{"formula": "Ca2ZnGe2OS6", "sg": "P-421m", "xc": "DFT (r2SCAN)", "cell volume (Z = 2) [Å³]": 515.5, "volume per atom [Å³]": 21.48}
{"formula": "Cd1 Hg1 S1 Te1", "sg": "R3m", "xc": "r2SCAN+rVV10", "cell volume (hexagonal axes) [Å³]": 356.9, "number of formula units Z": 3}
{"formula": "Cs3GaNb4W4O24", "sg": "P1", "xc": "r2SCAN+U", "cell volume [Å³]": 569.5, "number of atoms in the cell": 36, "volume per atom [Å³]": 15.82}
{"formula": "Al1 La1 O6 Sc1 Y1", "sg": "R3", "xc": "DFT (PBEsol)", "cell volume (hexagonal axes, Z = 3) [Å³]": 349.0}
{"formula": "Os15 Pd1 Si16", "sg": "R3", "xc": "DFT (r2SCAN)", "cell volume (hexagonal axes) [Å³]": 1293, "number of formula units Z": 3}
{"formula": "Ge3 Si2", "sg": "Imm2", "xc": "GFN1-xTB (tight binding)", "cell volume [Å³]": 467.4, "number of formula units Z": 4}
{"formula": "Al1 Cu3 Ni2", "sg": "P3m1", "xc": "PET-OMat-S (machine-learned potential)", "cell volume [Å³]": 71.49, "number of formula units Z": 1}
{"formula": "Hf2 Se6 Zr1", "sg": "C2/m", "xc": "r2SCAN+rVV10", "cell volume [Å³]": 468.4, "number of atoms in the cell": 18}
{"formula": "Ga1 Ir2 Zn1", "sg": "P4/mmm", "xc": "DFT (r2SCAN)", "cell volume [Å³]": 54.52, "number of formula units Z": 1}
{"formula": "O5 Sr1 Te1 Zn1", "sg": "C2/c", "xc": "hybrid DFT (HSE06)", "cell volume [Å³]": 438.0, "number of atoms in the cell": 32}
{"formula": "C4 Si1 V2 W1", "sg": "P3m1", "xc": "DFT (r2SCAN)", "cell volume (8 atoms) [Å³]": 91.34, "volume per atom [Å³]": 11.42}
{"formula": "Al2 N1 P2 Sb1", "sg": "I4̄m2", "xc": "PBE+D3", "cell volume [Å³]": 221.2, "number of formula units Z": 2}
{"formula": "Ni7 Pt1", "sg": "P6̄m2", "xc": "SevenNet-l3i5 (machine-learned potential)", "cell volume [Å³]": 91.73, "number of atoms in the cell": 8}
{"formula": "Al1 Lu2 O6 Sn3", "sg": "C2/m", "xc": "hybrid DFT (HSE06)", "cell volume [Å³]": 360.9, "number of atoms in the cell": 24}
{"formula": "fluorite-type CoSi2", "sg": "Fm-3m", "xc": "DFT (r2SCAN)", "cell volume [Å³]": 150.0, "number of formula units Z": 4, "volume per atom [Å³]": 12.50}
{"formula": "K3GaO3", "sg": "C2/m", "xc": "DFT (PBE)", "cell volume [Å³]": 522.8, "number of formula units Z": 4}
{"formula": "copper zinc silicon selenide", "sg": "I4̄", "xc": "r2SCAN+rVV10", "cell volume (16 atoms) [Å³]": 333.8}
{"formula": "β-GeS2", "sg": "P21/c", "xc": "rVV10", "cell volume (Z = 16) [Å³]": 1244, "volume per atom [Å³]": 25.91}
{"formula": "Cu3 Sn4", "sg": "C2/m", "xc": "hybrid DFT (HSE06)", "cell volume (14 atoms) [Å³]": 279.9}
{"formula": "F3 Fe1 Fr1", "sg": "C2/m", "xc": "r2SCAN+U", "cell volume [Å³]": 534.6, "number of formula units Z": 6}
{"formula": "Ca1 Eu1 O6 V2", "sg": "Pmn2₁", "xc": "r2SCAN+U", "cell volume (Z = 2) [Å³]": 222.0}
{"formula": "PbNi2F9", "sg": "P321", "xc": "DFT (r2SCAN)", "cell volume [Å³]": 151.8, "number of atoms in the cell": 12, "volume per atom [Å³]": 12.65}
{"formula": "Cu1 K1 Se1", "sg": "P4/nmm", "xc": "DFT (r2SCAN)", "cell volume [Å³]": 136.7, "number of formula units Z": 2}
{"formula": "zinc blende boron phosphide", "sg": "F4̄3m", "xc": "GFN1-xTB (tight binding)", "cell volume (Z = 4) [Å³]": 95.75}
{"formula": "Mg3 Ni1 Pd12", "sg": "P4/mmm", "xc": "DFT (r2SCAN)", "cell volume (16 atoms) [Å³]": 238.1}
{"formula": "In1 N1 Y3", "sg": "Pm3̄m", "xc": "DFT (r2SCAN)", "cell volume [Å³]": 111.2, "number of formula units Z": 1}
{"formula": "Fe2 K9 S7", "sg": "P2₁3", "xc": "r2SCAN+rVV10", "cell volume (Z = 4) [Å³]": 1976}
{"formula": "Li4 Sn1", "sg": "R3̄m", "xc": "DFT (PBEsol)", "cell volume (hexagonal axes) [Å³]": 262.2, "number of formula units Z": 3}
{"formula": "As1 Er1 Se1", "sg": "Pnma", "xc": "DFT (r2SCAN)", "cell volume [Å³]": 260.8, "number of atoms in the cell": 12}
{"formula": "Sr1 Zn2", "sg": "P4₃32", "xc": "DFT (r2SCAN)", "cell volume [Å³]": 301.7, "number of formula units Z": 4, "volume per atom [Å³]": 25.14}
{"formula": "Al5P3As2", "sg": "Cm", "xc": "DFT (PBEsol)", "cell volume [Å³]": 427.4, "number of formula units Z": 2, "volume per atom [Å³]": 21.37}
{"formula": "Mg2 O4 Sn1 Zn1", "sg": "P2/m", "xc": "SCAN", "cell volume [Å³]": 90.40, "number of atoms in the cell": 8, "volume per atom [Å³]": 11.30}